Q: What does r²SCAN give for Ru₂Fe₃V₄ in P3̄m1?
A: The second-order elastic constant C11 is 331 GPa, the second-order elastic constant C12 is 139 GPa, the second-order elastic constant C13 is 129 GPa, the second-order elastic constant C33 is 329 GPa, the second-order elastic constant C44 is 79.6 GPa and the second-order elastic constant C14 is -9.2 GPa.

Q: What does r²SCAN+U give for Mo₂Si₄O₂₃P₄ in P1̄?
A: The second-order elastic constant C11 is 121 GPa, the second-order elastic constant C12 is 17.4 GPa, the second-order elastic constant C13 is 28.3 GPa, the second-order elastic constant C22 is 57.1 GPa, the second-order elastic constant C23 is -7.0 GPa and the second-order elastic constant C33 is 80.4 GPa.

Task: estimate the r²SCAN result for Rh₂SiAs in Pmc2₁.
Answer: second-order elastic constant C11 276 GPa, second-order elastic constant C12 149 GPa, second-order elastic constant C13 117 GPa, second-order elastic constant C22 297 GPa, second-order elastic constant C23 119 GPa and second-order elastic constant C33 369 GPa

Task: estimate the r²SCAN result for Rh₄Ni₂Sc₂C in I4/mmm.
Answer: second-order elastic constant C11 351 GPa, second-order elastic constant C12 114 GPa, second-order elastic constant C13 158 GPa, second-order elastic constant C33 282 GPa, second-order elastic constant C44 97.0 GPa and second-order elastic constant C66 67.2 GPa

Task: estimate the r²SCAN result for TaCrAgS₄ in Imma.
Answer: second-order elastic constant C11 121 GPa, second-order elastic constant C12 53.4 GPa, second-order elastic constant C13 65.9 GPa, second-order elastic constant C22 119 GPa, second-order elastic constant C23 77.6 GPa and second-order elastic constant C33 112 GPa

Q: What does r²SCAN give for NiCo in Pmmn?
A: The second-order elastic constant C44 is 90.1 GPa, the second-order elastic constant C55 is 79.2 GPa and the second-order elastic constant C66 is 76.8 GPa.

Task: estimate the r²SCAN result for antipolar orthorhombic ZrO₂.
Answer: second-order elastic constant C44 70.7 GPa, second-order elastic constant C55 130 GPa and second-order elastic constant C66 99.3 GPa

Q: What does r²SCAN give for Hf2ZrIn in I4/mmm?
A: The second-order elastic constant C11 is 162 GPa, the second-order elastic constant C12 is 97.7 GPa, the second-order elastic constant C13 is 66.2 GPa, the second-order elastic constant C33 is 162 GPa, the second-order elastic constant C44 is 69.1 GPa and the second-order elastic constant C66 is 89.6 GPa.

Task: estimate the r²SCAN result for NiPdSi in P-62m.
Answer: second-order elastic constant C11 286 GPa, second-order elastic constant C12 156 GPa, second-order elastic constant C13 181 GPa, second-order elastic constant C33 243 GPa and second-order elastic constant C44 111 GPa

Q: What does r²SCAN and HSE06 give for Al₂MnSe₂S₂ in C2?
A: The second-order elastic constant C11 is 80.6 GPa, the second-order elastic constant C12 is 36.9 GPa, the second-order elastic constant C13 is 15.5 GPa, the second-order elastic constant C22 is 61.4 GPa, the second-order elastic constant C23 is 34.5 GPa and the second-order elastic constant C33 is 67.8 GPa.

Task: estimate the r²SCAN result for Zn₂PdLa₈ in C2/m.
Answer: second-order elastic constant C11 51.3 GPa, second-order elastic constant C12 31.5 GPa, second-order elastic constant C13 28.4 GPa, second-order elastic constant C22 52.8 GPa, second-order elastic constant C23 27.9 GPa and second-order elastic constant C33 51.9 GPa

Q: What does r²SCAN give for PdBa₃NaO₆ in R3̄c?
A: The second-order elastic constant C11 is 157 GPa, the second-order elastic constant C12 is 73.5 GPa, the second-order elastic constant C13 is 54.5 GPa, the second-order elastic constant C33 is 142 GPa, the second-order elastic constant C44 is 42.1 GPa and the second-order elastic constant C14 is -1.4 GPa.

Q: What does r²SCAN+rVV10 give for TeSe₅ in C2?
A: The second-order elastic constant C44 is 25.1 GPa, the second-order elastic constant C55 is 23.8 GPa, the second-order elastic constant C66 is 8.8 GPa, the second-order elastic constant C15 is 7.6 GPa, the second-order elastic constant C25 is -8.6 GPa and the second-order elastic constant C35 is 1.0 GPa.

Task: estimate the r²SCAN+U result for perovskite-type VCdO₃.
Answer: second-order elastic constant C11 326 GPa, second-order elastic constant C12 142 GPa, second-order elastic constant C13 163 GPa, second-order elastic constant C22 310 GPa, second-order elastic constant C23 116 GPa and second-order elastic constant C33 329 GPa

Q: What does r²SCAN+U give for FeO in C2/m?
A: The second-order elastic constant C11 is 313 GPa, the second-order elastic constant C12 is 122 GPa, the second-order elastic constant C13 is 142 GPa, the second-order elastic constant C22 is 180 GPa, the second-order elastic constant C23 is 150 GPa and the second-order elastic constant C33 is 275 GPa.

Task: estimate the r²SCAN+U result for ZnNiF4 in Cmmm.
Answer: second-order elastic constant C44 40.6 GPa, second-order elastic constant C55 41.9 GPa and second-order elastic constant C66 14.4 GPa

Q: What does r²SCAN+rVV10 give for AuS in C2/m?
A: The second-order elastic constant C11 is 48.4 GPa, the second-order elastic constant C12 is 43.0 GPa, the second-order elastic constant C13 is 9.8 GPa, the second-order elastic constant C22 is 143 GPa, the second-order elastic constant C23 is 11.4 GPa and the second-order elastic constant C33 is 66.7 GPa.

Q: What does r²SCAN give for PdZr₂Hf₂ in C2/m?
A: The second-order elastic constant C11 is 161 GPa, the second-order elastic constant C12 is 90.1 GPa, the second-order elastic constant C13 is 81.7 GPa, the second-order elastic constant C22 is 189 GPa, the second-order elastic constant C23 is 92.9 GPa and the second-order elastic constant C33 is 179 GPa.

Q: What does r²SCAN give for Al₂PtPdBa in P4/nmm?
A: The second-order elastic constant C11 is 115 GPa, the second-order elastic constant C12 is 68.8 GPa, the second-order elastic constant C13 is 71.5 GPa, the second-order elastic constant C33 is 101 GPa, the second-order elastic constant C44 is 30.3 GPa and the second-order elastic constant C66 is 6.2 GPa.

Q: What does r²SCAN give for Al₂Os₂LaB in P4/mmm?
A: The second-order elastic constant C11 is 385 GPa, the second-order elastic constant C12 is 95.6 GPa, the second-order elastic constant C13 is 58.7 GPa, the second-order elastic constant C33 is 248 GPa, the second-order elastic constant C44 is 86.2 GPa and the second-order elastic constant C66 is 115 GPa.

Task: estimate the r²SCAN+rVV10 result for SnGe₂Te₂Se in Cmc2₁ (remark: elastically unstable).
Answer: second-order elastic constant C11 56.2 GPa, second-order elastic constant C12 12.3 GPa, second-order elastic constant C13 -0.4 GPa, second-order elastic constant C22 23.3 GPa, second-order elastic constant C23 -2.5 GPa and second-order elastic constant C33 66.5 GPa

Q: What does r²SCAN+rVV10 give for Ag₂Rb₃CsSb₂ in Pm?
A: The second-order elastic constant C11 is 27.9 GPa, the second-order elastic constant C12 is 10.2 GPa, the second-order elastic constant C13 is 18.6 GPa, the second-order elastic constant C22 is 26.7 GPa, the second-order elastic constant C23 is 14.9 GPa and the second-order elastic constant C33 is 24.2 GPa.

Q: What does r²SCAN give for ScY₃P₄ in Cmmm?
A: The second-order elastic constant C44 is 52.7 GPa, the second-order elastic constant C55 is 88.2 GPa and the second-order elastic constant C66 is 52.7 GPa.

Q: What does r²SCAN give for SnGaRhRu in F4̄3m?
A: The second-order elastic constant C11 is 307 GPa, the second-order elastic constant C12 is 142 GPa and the second-order elastic constant C44 is 49.6 GPa.

Task: estimate the r²SCAN+rVV10 result for ZrTe₅ in Cmcm.
Answer: second-order elastic constant C11 85.0 GPa, second-order elastic constant C12 4.9 GPa, second-order elastic constant C13 22.7 GPa, second-order elastic constant C22 30.6 GPa, second-order elastic constant C23 5.1 GPa and second-order elastic constant C33 72.4 GPa

Q: What does r²SCAN give for InS₂H in Pmn2₁?
A: The second-order elastic constant C11 is 109 GPa, the second-order elastic constant C12 is 30.5 GPa, the second-order elastic constant C13 is 48.1 GPa, the second-order elastic constant C22 is 78.5 GPa, the second-order elastic constant C23 is 30.6 GPa and the second-order elastic constant C33 is 77.6 GPa.

Q: What does r²SCAN+rVV10 give for C₅H₁₂Cl₂N₄OZn in P1̄?
A: The second-order elastic constant C11 is 16.2 GPa, the second-order elastic constant C12 is 11.3 GPa, the second-order elastic constant C13 is 4.0 GPa, the second-order elastic constant C22 is 31.1 GPa, the second-order elastic constant C23 is 12.9 GPa and the second-order elastic constant C33 is 24.8 GPa.

Task: estimate the r²SCAN+rVV10 result for C₁₆H₁₂Cl₂CoN₈ in P1̄.
Answer: second-order elastic constant C45 1.0 GPa, second-order elastic constant C46 -0.1 GPa and second-order elastic constant C56 0.0 GPa

Task: estimate the r²SCAN result for NiPdGe2 in Pmc21.
Answer: second-order elastic constant C44 98.2 GPa, second-order elastic constant C55 89.1 GPa and second-order elastic constant C66 71.6 GPa

Task: estimate the r²SCAN result for HfZrO4 in P21.
Answer: second-order elastic constant C44 88.8 GPa, second-order elastic constant C55 129 GPa, second-order elastic constant C66 91.7 GPa, second-order elastic constant C15 4.0 GPa, second-order elastic constant C25 0.8 GPa and second-order elastic constant C35 0.1 GPa

Q: What does r²SCAN+rVV10 give for C₂H₈CaO₆P₂ in C2/c?
A: The second-order elastic constant C11 is 24.9 GPa, the second-order elastic constant C12 is 10.3 GPa, the second-order elastic constant C13 is 11.8 GPa, the second-order elastic constant C22 is 36.3 GPa, the second-order elastic constant C23 is 26.8 GPa and the second-order elastic constant C33 is 56.5 GPa.

Task: estimate the r²SCAN result for Sn₂ScY in Pmc2₁.
Answer: second-order elastic constant C44 37.3 GPa, second-order elastic constant C55 67.0 GPa and second-order elastic constant C66 29.9 GPa